Calculated properties

According to DFT (r2SCAN), orthorhombic Y3Ni4Si4 (Immm, no. 71) has a formation energy relative to the convex hull of 69 meV atom⁻¹, a cohesive energy per atom of 5.30 eV/atom, a total density of states (TDOS) at EF of 0.54 per eV per atom, a band-structure Sommerfeld coefficient γ_band of 14.1 mJ/(mol K²) and a density ρ of 5.83 g/cc.
According to PBEsol+DMFT, RhAu2Zn5 (Fmmm) has a coefficient of the T-linear term in the electronic heat capacity of 4.960 mJ/(mol K²).
According to DFT (r2SCAN), tetragonal Sc3ZrO (P4/mmm, no. 123) has a formation energy relative to the convex hull of 110 meV atom⁻¹, a cohesive energy per atom of 5.30 eV/atom, a total density of states (TDOS) at EF of 1.02 per eV per atom, a band-structure Sommerfeld coefficient γ_band of 12.05 mJ/(mol K²) and a density ρ of 4.26 g/cc.
According to DFT (r2SCAN), trigonal Sc2HfZn3 (P-3m1, no. 164) has a formation energy relative to the convex hull of 27 meV atom⁻¹, a cohesive energy per atom of 3.47 eV/atom, a total density of states (TDOS) at EF of 0.69 per eV per atom, a band-structure Sommerfeld coefficient γ_band of 9.84 mJ/(mol K²), a density ρ of 7.08 g/cc and a DFT+SOC formation energy of -0.329 eV/atom.
According to r2SCAN+rVV10, monoclinic CeNpAsO (P21, no. 4) has a formation energy relative to the convex hull of 163 meV atom⁻¹, a cohesive energy per atom of 5.90 eV/atom, a total density of states (TDOS) at EF of 0.67 per eV per atom, a band-structure Sommerfeld coefficient γ_band of 6.28 mJ/(mol K²), a density ρ of 8.11 g/cc and a DFT+SOC formation energy of -2.077 eV/atom.
According to r2SCAN+U+rVV10, orthorhombic Mn2BrCl5 (Amm2, no. 38) has a formation energy relative to the convex hull of 140 meV atom⁻¹, a total density of states (TDOS) at EF of 0.59 per eV per atom, a band-structure Sommerfeld coefficient γ_band of 11.12 mJ/(mol K²) and a density ρ of 3.15 g/cc.
At the r2SCAN, quasi-harmonic to first order, at constant pressure, with the electrons' part, if any level, zinc-blende ZnSe (F-43m) shows a constant-pressure heat capacity Cp at 300 K computed with the r2SCAN functional of 47.6 J/(mol K). As measured, it has a heat capacity of 49 J/(mol K) (300 K).
At the DFT (r2SCAN) level, monoclinic Pd4AuSb (C2/m, no. 12) shows a formation energy relative to the convex hull of 55 meV atom⁻¹, a cohesive energy per atom of 4.00 eV/atom, a total density of states (TDOS) at EF of 0.41 per eV per atom, a band-structure Sommerfeld coefficient γ_band of 5.82 mJ/(mol K²), a density ρ of 12.71 g/cc and a DFT+SOC formation energy of -0.266 eV/atom.
At the DFT (r2SCAN) level, tetragonal Hf3Ge (I-4, no. 82) shows a formation energy relative to the convex hull of 23 meV atom⁻¹, a cohesive energy per atom of 6.26 eV/atom, a total density of states (TDOS) at EF of 0.78 per eV per atom, a band-structure Sommerfeld coefficient γ_band of 7.40 mJ/(mol K²), a density ρ of 12.42 g/cc and a DFT+SOC formation energy of -0.517 eV/atom.
According to r2SCAN, harmonic, Lu2CBi (P63/mmc) has a r2SCAN ratio of the top to the bottom of the first phonon gap (1 if gapless) of 2.17, a r2SCAN-calculated energy of zero-point motion of 35.4 meV atom⁻¹ and a phonon entropy at 298 K calculated with r2SCAN of 142.4 J/(mol K).
At the PBEsol+DMFT level, orthorhombic MgNiGaO4 (Imma, no. 74) ((100) in-plane biaxial strain of +1%) shows a coefficient of the T-linear term in the electronic heat capacity of 26.712 mJ/(mol K²).
According to r2SCAN+rVV10, orthorhombic La4IrTe3 (Cmmm, no. 65) has a formation energy relative to the convex hull of 35 meV atom⁻¹, a cohesive energy per atom of 5.56 eV/atom, a total density of states (TDOS) at EF of 0.78 per eV per atom, a band-structure Sommerfeld coefficient γ_band of 14.72 mJ/(mol K²), a density ρ of 7.23 g/cc and a DFT+SOC formation energy of -1.551 eV/atom.
At the DFT (r2SCAN) level, amorphous Fe-Co-P-B alloy (20 at.% Co, 17 at.% P and 9 at.% B, balance Fe) (remark: a learned potential made the glass) shows a S_vib at T = 300 K of 3.22 k_B per atom and a vibrational zero-point energy of 44.5 meV atom⁻¹.
According to DFT (r2SCAN), orthorhombic CeAuAl (Pnma, no. 62) has a formation energy relative to the convex hull of 0.0 meV atom⁻¹, a cohesive energy per atom of 4.43 eV/atom, a total density of states (TDOS) at EF of 0.95 per eV per atom, a band-structure Sommerfeld coefficient γ_band of 6.75 mJ/(mol K²), a density ρ of 8.99 g/cc and a DFT+SOC formation energy of -0.798 eV/atom.
At the DFT (r2SCAN) level, SrCrO4 (I41/a) shows a vib. entropy (50 K) of 11.4 J/(mol K), a vib. entropy (100 K) of 39.6 J/(mol K), a vib. entropy (200 K) of 91.2 J/(mol K), a vib. entropy (298 K) of 132.0 J/(mol K), a vib. entropy (600 K) of 219.0 J/(mol K) and a vib. entropy (1000 K) of 290.4 J/(mol K).
According to PBEsol+DMFT, tetragonal NiTa2S6 (P42/mnm, no. 136) has a coefficient of the T-linear term in the electronic heat capacity of 6.723 mJ/(mol K²).
At the r2SCAN+U level, monoclinic NbV3O8 (Cm, no. 8) shows a vib. entropy (100 K) of 40 J/(mol K), a vib. entropy (200 K) of 125 J/(mol K), a vib. entropy (298 K) of 204 J/(mol K), a vib. entropy (600 K) of 379 J/(mol K) and a vib. entropy (1000 K) of 523 J/(mol K).
At the r2SCAN+rVV10 level, triclinic CsPb2HgBr8 (P-1, no. 2) shows a formation energy relative to the convex hull of 50 meV atom⁻¹, a cohesive energy per atom of 2.61 eV/atom, a total density of states (TDOS) at EF of 0.04 per eV per atom, a band-structure Sommerfeld coefficient γ_band of 1.2 mJ/(mol K²), a density ρ of 5.79 g/cc and a DFT+SOC formation energy of -0.935 eV/atom.
According to DFT (r2SCAN), trigonal Ca4Ta2O9 (P-3c1, no. 165) has a vib. entropy (50 K) of 16 J/(mol K), a vib. entropy (100 K) of 68 J/(mol K), a vib. entropy (200 K) of 189 J/(mol K), a vib. entropy (298 K) of 294 J/(mol K), a vib. entropy (600 K) of 520 J/(mol K) and a vib. entropy (1000 K) of 704 J/(mol K).
According to r2SCAN+rVV10, monoclinic NiRhBi6 (C2/m, no. 12) has a formation energy relative to the convex hull of 18 meV atom⁻¹, a cohesive energy per atom of 3.32 eV/atom, a total density of states (TDOS) at EF of 0.41 per eV per atom, a band-structure Sommerfeld coefficient γ_band of 7.68 mJ/(mol K²), a density ρ of 10.63 g/cc and a DFT+SOC formation energy of -0.020 eV/atom.
At the PBEsol+DMFT level, 1T''-VTe2 (C2/m) (+5.4% shear strain between [100] and [010]) shows a coefficient of the T-linear term in the electronic heat capacity of 9.558 mJ/(mol K²).
According to DFT (r2SCAN), Al5P4As (Imm2) has a lowest zone-center optical phonon frequency (negative if imaginary) of 96.31 cm^-1, an average linear thermal expansion coefficient at 300 K of 3.231 ppm/K, a macroscopic Grüneisen parameter at 300 K of 0.519, an isobaric heat capacity at 300 K of 207.7 J/(mol K) and a S_298.15 of 217.1 J/(mol K).
At the DFT (r2SCAN) level, monoclinic Y2ScHfAs4 (P2/m, no. 10) shows a formation energy relative to the convex hull of 4 meV atom⁻¹, a cohesive energy per atom of 5.36 eV/atom, a total density of states (TDOS) at EF of 0.21 per eV per atom, a band-structure Sommerfeld coefficient γ_band of 4.08 mJ/(mol K²), a density ρ of 6.57 g/cc and a DFT+SOC formation energy of -1.596 eV/atom.
At the r2SCAN+rVV10 level, luzonite-type In3GaAs4 (P-43m, no. 215) shows a Cv(50 K) of 68.8 J/(mol K), a Cv(100 K) of 132.0 J/(mol K), a Cv(200 K) of 176.8 J/(mol K), a Cv(298 K) of 188.8 J/(mol K), a Cv(600 K) of 196.8 J/(mol K) and a Cv(1000 K) of 198.4 J/(mol K).
At the r2SCAN+rVV10 level, monoclinic K2Cd2PuTe4 (C2/m, no. 12) shows a formation energy relative to the convex hull of 67 meV atom⁻¹, a cohesive energy per atom of 3.01 eV/atom, a total density of states (TDOS) at EF of 0.29 per eV per atom, a band-structure Sommerfeld coefficient γ_band of 6.21 mJ/(mol K²), a density ρ of 5.69 g/cc and a DFT+SOC formation energy of -0.951 eV/atom.
According to r2SCAN+rVV10, tetragonal BaMgAgSb2 (I-4m2, no. 119) has a formation energy relative to the convex hull of 73 meV atom⁻¹, a cohesive energy per atom of 3.26 eV/atom, a total density of states (TDOS) at EF of 0.38 per eV per atom, a band-structure Sommerfeld coefficient γ_band of 4.45 mJ/(mol K²), a density ρ of 6.01 g/cc and a DFT+SOC formation energy of -0.702 eV/atom.
According to r2SCAN+rVV10, monoclinic Ba3Ag2Sb4 (C2/m, no. 12) has a formation energy relative to the convex hull of 67 meV atom⁻¹, a cohesive energy per atom of 3.54 eV/atom, a total density of states (TDOS) at EF of 0.13 per eV per atom, a band-structure Sommerfeld coefficient γ_band of 2.70 mJ/(mol K²), a density ρ of 6.26 g/cc and a DFT+SOC formation energy of -0.853 eV/atom.
According to DFT (r2SCAN), rhombohedral Cr2S3 (R-3) has a Cv(50 K) of 13.5 J/(mol K), a Cv(100 K) of 49.5 J/(mol K), a Cv(200 K) of 93.5 J/(mol K), a Cv(298 K) of 109.0 J/(mol K), a Cv(600 K) of 120.5 J/(mol K) and a Cv(1000 K) of 123.0 J/(mol K).
At the r2SCAN+U level, trigonal SrCrAsO6 (P312, no. 149) shows a Cv(50 K) of 26.1 J/(mol K), a Cv(100 K) of 63.9 J/(mol K), a Cv(200 K) of 124.2 J/(mol K), a Cv(298 K) of 162.0 J/(mol K), a Cv(600 K) of 204.3 J/(mol K) and a Cv(1000 K) of 216.9 J/(mol K).
According to DFT (r2SCAN), hexagonal Ta3SnB2 (P63/mmc, no. 194) has a formation energy relative to the convex hull of 79 meV atom⁻¹, a cohesive energy per atom of 7.12 eV/atom, a total density of states (TDOS) at EF of 0.29 per eV per atom, a band-structure Sommerfeld coefficient γ_band of 4.02 mJ/(mol K²), a density ρ of 12.78 g/cc and a DFT+SOC formation energy of -0.544 eV/atom.
According to PBEsol+DMFT, cubic Ti4N (Pm-3m, no. 221) has a coefficient of the T-linear term in the electronic heat capacity of 15.040 mJ/(mol K²).
According to a learned potential, harmonic, at constant volume, without any electrons' part, on a structure that the potential relaxed and DFT didn't, hexagonal Ni3InGe2 (P6/mmm, no. 191) (element: In) has a constant-volume heat capacity CV at 298 K (MLIP, harmonic approximation) of 139.8 J/(mol K).